formula; space group; functional; remark; result
Y12In11AsS36; Pm; HSE06+D3; -; "volume of the unit cell 1576 Å³; number of formula units Z 1; volume per atom 26.27 Å³"
wurtzite BeO; P63mc; GGA-PBE; -; unit cell volume (4 atoms) 27.93 Å³
Y3Ni7Si4; C2/m, no. 12; r2SCAN meta-GGA; -; unit cell volume (28 atoms) 407.4 Å³
LaCoP; I41md; r2SCAN meta-GGA; doubtful: a missing or small moment may come from starting with too little spin, or none; volume of the unit cell (Z = 4) 225.7 Å³
WMo7N8; P3m1, no. 156; MACE-MPA-0 (machine-learned potential); -; "unit-cell volume 159.0 Å³; number of formula units Z 1"
Cd2STe; R3m, no. 160; SevenNet-l3i5 (machine-learned potential); -; "cell volume (hexagonal axes) 744.1 Å³; number of formula units Z 6"
Hf2CrIr; P4/mmm, no. 123; r2SCAN meta-GGA; -; "cell volume V 67.88 Å³; number of formula units Z 1"
pyrochlore La2Ti2O7; Fd-3m, no. 227; r2SCAN+rVV10; -; "unit-cell volume (Z = 8) 1126 Å³; volume per atom 12.79 Å³"
CsScHf2O6; Imm2, no. 44; r2SCAN meta-GGA; -; "conventional cell volume (40 atoms) 674.8 Å³; volume per atom 16.87 Å³"
Mg3Ir2Ga3; P-6m2; GGA-PBE; -; "cell volume 137.0 Å³; number of formula units Z 1"
Li4CuNCl2; Immm, no. 71; HSE06 hybrid DFT; -; "unit cell volume 250.1 Å³; number of atoms in the cell 16"
KLaTcO4; P4/nmm, no. 129; r2SCAN+rVV10; -; unit cell volume (14 atoms) 203.4 Å³
Hf2RhZn; P4/mmm, no. 123; r2SCAN meta-GGA; -; volume of the unit cell (Z = 1) 69.87 Å³
Al2Ga2PAs2Sb; P1, no. 1; r2SCAN meta-GGA; -; "volume of the unit cell 189.0 Å³; number of atoms in the cell 8"
ZrSnO4; Cmmm, no. 65; vdW-DF-cx; -; cell volume V (Z = 2) 153.8 Å³
Ga6PAs5; Cm; SevenNet-0 (machine-learned potential); -; "conventional cell volume (Z = 2) 557.3 Å³; volume per atom 23.22 Å³"
Ti2SiSe2; P-3m1; r2SCAN meta-GGA; -; unit-cell volume (Z = 1) 103.0 Å³
L12 YAl3; Pm-3m, no. 221; r2SCAN meta-GGA; -; "unit cell volume (Z = 1) 76.23 Å³; volume per atom 19.06 Å³"
CsRbAgAs; P2_1/m, no. 11; r2SCAN+rVV10; -; "cell volume V (8 atoms) 270.5 Å³; volume per atom 33.81 Å³"
BeCdSn2P4; I-4, no. 82; GGA-PBEsol; -; "conventional cell volume 354.6 Å³; number of atoms in the cell 16"
GeSi2N4; R3m; SevenNet-0 (machine-learned potential); -; unit cell volume (hexagonal axes, 42 atoms) 379.9 Å³
Sc2CuRu; P4/mmm, no. 123; GGA-PBEsol; -; conventional cell volume (4 atoms) 64.66 Å³
MnV2Br6; C2/m, no. 12; r2SCAN+U+rVV10; -; unit-cell volume (Z = 2) 468.2 Å³
Ga3Al2P2As3; R3m, no. 160; MACE-MPA-0 (machine-learned potential); -; "cell volume V (hexagonal axes) 670.4 Å³; number of formula units Z 3"
tetragonal perovskite KMnF3; I4/mcm, no. 140; r2SCAN meta-GGA; -; volume of the conventional unit cell (Z = 4) 291.2 Å³
WHfTiO6; P312, no. 149; rMS-RPBEl; -; "unit cell volume (9 atoms) 102.2 Å³; volume per atom 11.36 Å³"
Ba2AgRuO6; Pmc2_1, no. 26; r2SCAN meta-GGA; -; unit cell volume (20 atoms) 284.4 Å³
PF4I; P4/nmm, no. 129; PET-MAD-S 1.6 (machine-learned potential); -; conventional cell volume (12 atoms) 246.7 Å³
Mg4Nb2WO12; R-3, no. 148; r2SCAN meta-GGA; -; volume of the unit cell (hexagonal axes, 57 atoms) 605.3 Å³
TiGeTe; P4/nmm; MACE-MPA-0 (machine-learned potential); -; "volume of the conventional unit cell 116.4 Å³; number of atoms in the cell 6"
CdSb2Po2I4; P3m1, no. 156; HSE06+D3; -; "unit cell volume 311.9 Å³; number of formula units Z 1"
AuAg5Zn6; C2/m, no. 12; GGA-PBEsol; -; "conventional cell volume 364.4 Å³; number of atoms in the cell 24"